DFT results

| compound | space group | theory | remark | result |
|---|---|---|---|---|
| hexagonal Ti₄AlGeC₂ | P6̄m2, #187 | r2SCAN | - | net moment per formula unit 0.00 μB |
| tetragonal Ba₂SrFeO₆ | I4/m, #87 | HSE06 | another spin order may be lower | net moment per formula unit 4.0 μB |
| FeSi-type RuSi | P2₁3, #198 | r2SCAN | - | magnetic moment per formula unit 0.00 μB |
| hexagonal Bi₂Ta₃S₆ | P6₃/mcm, #193 | r2SCAN | - | magnetic moment 0.00 μB/formula unit |